DFT results

Rb<sub>3</sub>Na<sub>3</sub>CrBr<sub>8</sub> [C2/m, monoclinic] by r2SCAN+U+rVV10 → effective density of states in the valence band at 300 K 2.6e+20 per cm³, spacing between the uppermost valence band and the next one of like spin 0.93 eV, splitting between the highest spin-up and highest spin-down valence states 1.68 eV
Rh<sub>4</sub>AgCu [Amm2, orthorhombic] by PET-OMat-S (machine-learned potential) → volume per atom 14 Å³ per atom
Sn2SbTe [R3m] by r2SCAN+rVV10 → modulus of rigidity 22.1 GPa, modulus of elasticity 54.6 GPa
CdInAlSe<sub>3</sub>Te [P1, triclinic] by r2SCAN+D3(BJ)-ATM (remark: doubtful: it includes the strain energy of another functional's geometry) → formation energy from the elements -0.8 eV atom⁻¹
Ba<sub>3</sub>Sc<sub>2</sub>Ge<sub>4</sub>O<sub>14</sub> [C2, monoclinic] by r2SCAN meta-GGA → formation energy from the elements -2.7 eV atom⁻¹
HfSiO<sub>4</sub> [I4<sub>1</sub>/amd, tetragonal], F<sub>O</sub>-P<sub>Si</sub> complex by PBE0 (remark: the host may rearrange around F_O(-1); some electrons of P_Si(-3) may be the host's own) → E<sub>b</sub> for (F<sub>O</sub>-P<sub>Si</sub>)<sup>4-</sup> formed from F<sub>O</sub><sup>-</sup> + P<sub>Si</sub><sup>3-</sup> (isolated defects minus complex) 1.54 eV
Pb<sub>9</sub>TiO<sub>11</sub> [P4, tetragonal], holes by r2SCAN + spin-orbit coupling → maximum PF/τ at 300 K 7.0 ×10¹⁰ W/(m K² s), maximum PF/τ at 600 K 11 ×10¹⁰ W/(m K² s), maximum PF/τ at 900 K 15 ×10¹⁰ W/(m K² s)
In<sub>2</sub>GaAlP<sub>3</sub>Sb [Cm, monoclinic], -2% biaxial strain in the (001) plane by mBJ → calculated E<sub>g</sub> (direct) 0.909 eV
UOS [P4/nmm, tetragonal] by r2SCAN meta-GGA → reflectivity for light of wavelength 450 nm 29 %, reflectivity for light of wavelength 550 nm 28 %, reflectivity for light of wavelength 633 nm 27 %, reflectivity for light of wavelength 650 nm 27 %
SbSe2 [Cmcm] by r2SCAN+rVV10 → volume per atom 26 Å³ per atom
film of tetragonal Sn(110) on tetragonal PbTiO<sub>3</sub>(100) by r2SCAN+rVV10 with HSE06 band edges (remark: this method failed a lab check: a barrier's change between two metals on one substrate) → Schottky barrier Φ<sub>n</sub> 0.94 eV, Schottky barrier Φ<sub>p</sub> 1.92 eV
Cu<sub>2</sub>Sc<sub>2</sub>O<sub>5</sub> [Pna2<sub>1</sub>, orthorhombic] by r2SCAN and HSE06 → frequency of the strongest IR mode 436 1/cm, absolute infrared intensity of the most intense band 1820 km/mol, summed IR intensity ΣI_IR 7523 km/mol, highest polar LO phonon frequency 698 1/cm
Sc<sub>4</sub>GeTe<sub>3</sub> [Cmmm, orthorhombic], point defect Br<sub>Te</sub> (site 2 of 2), 1 in 12 by DFT-LDA → mean density of states in a window of roughly ±0.4 eV centred on E<sub>F</sub> 0.542 states/eV per atom
V<sub>2</sub>FeRh [P4/mmm, tetragonal] by r2SCAN + spin-orbit coupling → orbital contribution to the V magnetic moment with spins oriented along the c axis -0.011 Bohr magnetons, orbital contribution to the Rh magnetic moment with spins oriented along the c axis -0.010 Bohr magnetons, orbital moment of V for a-axis magnetisation -0.008 Bohr magnetons, orbital moment of Rh for a-axis magnetisation -0.018 Bohr magnetons
Na<sub>4</sub>RuN<sub>3</sub> [Cc, monoclinic] by r2SCAN meta-GGA → electron effective mass along [100] 5.3 mₑ, electron effective mass along the b axis 14 mₑ
Ta<sub>4</sub>Mo<sub>3</sub>Rh [Pmmm, orthorhombic] by r2SCAN meta-GGA (remark: metallic, and in good metals electrons carry most of the heat) → B/G 2.53, P-wave velocity V<sub>P</sub> 5.16 km s⁻¹, shear wave velocity 2.62 km s⁻¹, average sound velocity 2.94 km s⁻¹, θ<sub>D</sub> 344 K, lower limit of lattice thermal conductivity 0.90 W/mK
Mg2Co3O8 [P63mc], at 600 K by r2SCAN+U → 50% thermal conductivity accumulation frequency at 100 nm grain size 115 1/cm, 90% thermal conductivity accumulation frequency at 100 nm grain size 226 1/cm
Zr<sub>5</sub>AlPb<sub>2</sub> [I4/mcm, tetragonal], neutral point defect V<sub>Al</sub>, Al-rich by r2SCAN meta-GGA → formation energy E<sub>f</sub> 3.7 eV
Ra<sub>3</sub>Fe<sub>2</sub>CmO<sub>9</sub> [P-3m1, trigonal] by r2SCAN+U → spacing between the uppermost valence band and the next one of like spin 0.00 eV
delta-GeS<sub>2</sub>, point defect V<sub>S</sub>, site 16d at 0 0.25 0.01, in the growth that favours it most by r2SCAN+rVV10 with HSE06 band edges (remark: further charges may be stable) → E<sub>f</sub>(q = +2, E<sub>F</sub> = E<sub>VBM</sub>) -0.60 eV, E<sub>f</sub>(q = +1, E<sub>F</sub> = E<sub>VBM</sub>) 0.72 eV, E<sub>f</sub>(q = 0, E<sub>F</sub> = E<sub>VBM</sub>) 0.93 eV, E<sub>f</sub>(q = -1, E<sub>F</sub> = E<sub>VBM</sub>) 3.36 eV, E<sub>f</sub>(q = -2, E<sub>F</sub> = E<sub>VBM</sub>) 6.40 eV
YbAuBi [P63mc] by r2SCAN+rVV10 → modulus of rigidity 18.7 GPa, modulus of elasticity 51.0 GPa, Poisson's ratio 0.37, theoretical density 12.7 g/cm^3, bulk modulus B 59.8 GPa, elastic anisotropy (universal index) 2.3
Pd<sub>8</sub>AgGa<sub>2</sub> [C2/m, monoclinic] by r2SCAN meta-GGA (remark: metallic, and in good metals electrons carry most of the heat) → B/G 3.75, P-wave velocity V<sub>P</sub> 4.42 km s⁻¹, shear wave velocity 1.96 km s⁻¹, average sound velocity 2.21 km s⁻¹, θ<sub>D</sub> 267 K, lower limit of lattice thermal conductivity 0.76 W/mK
TlPdCl<sub>6</sub> [C2/m, monoclinic] by r2SCAN+rVV10 → hull distance 60 meV atom⁻¹, cohesion energy 2.57 eV atom⁻¹, theoretical density 4.45 g/cm^3, spin-orbit-corrected formation energy per atom -0.729 eV atom⁻¹
ZnInON [Pca2<sub>1</sub>, orthorhombic] by r2SCAN meta-GGA → hull distance 33 meV atom⁻¹, cohesion energy 3.71 eV atom⁻¹, theoretical density 6.38 g/cm^3
melt-quenched amorphous Si<sub>0.56</sub>Mg<sub>0.32</sub>Al<sub>0.12</sub>O<sub>x</sub> by r2SCAN+rVV10 (remark: a learned potential made the glass) → minimum thermal conductivity at 300 K (Cahill-Pohl model) 1.2 W/mK, high-temperature amorphous limit of thermal conductivity (Cahill–Pohl) 1.4 W/mK, longitudinal sound speed c<sub>L</sub> 6.37 km s⁻¹, transverse speed of sound 3.59 km s⁻¹
BaAl4S7 [Pmn21] by r2SCAN meta-GGA → average self-force constant of Ba 25 N/m, average self-force constant of Al 215 N/m, average self-force constant of S 153 N/m
KCoCrSe3 [P21/m] by r2SCAN shifted to the HSE06 gap → static index of refraction (electronic only) 2.60, electronic dielectric constant 6.74, real refractive index (589 nm) 3.33, Δn (long-wavelength limit) 0.413, 589 nm birefringence 1.290, lowest photon energy with direct absorption coefficient α<sub>dir</sub> ≥ 1 μm⁻¹ 2.04 eV
Ti(10-10) [P6_3/mmc] on a BaNiO3(10-10) [P6_3/mmc] substrate by r2SCAN+rVV10 (remark: this method failed a lab check: work of separation) → ideal work of separation 7.50 J/m²
Ga<sub>8</sub>Te<sub>3</sub>S<sub>5</sub> [R3m, rhombohedral] by optB86b-vdW → volume per atom 25 Å³ per atom
Cs<sub>4</sub>AuBr<sub>3</sub> [Cmmm, orthorhombic], neutral point defect Cs<sub>i</sub>, 32-atom cell by HSE06 hybrid DFT → largest atomic shift in the host crystal 0.677 Å
Zn<sub>2</sub>SnGeN<sub>4</sub> [Pmn2<sub>1</sub>, orthorhombic] by r2SCAN+rVV10 → volume per atom 12 Å³ per atom
HfGe<sub>2</sub> [P6<sub>2</sub>22, hexagonal] by r2SCAN meta-GGA → bulk modulus B<sub>0</sub> 126 GPa